{"compound": "Rb3ScF6", "space_group": "Fm-3m", "system": "electrons", "method": "r2SCAN + SOC", "largest ratio of power factor to scattering time at 300 K [×10¹⁰ W/(m K² s)]": 3.1, "largest ratio of power factor to scattering time at 600 K [×10¹⁰ W/(m K² s)]": 8.4, "largest ratio of power factor to scattering time at 900 K [×10¹⁰ W/(m K² s)]": 15}